rocksalt KH, on the lattice of RbH by PBE (remark: doubtful) -> reciprocal of the direction-averaged inverse hole effective mass 5.852 m₀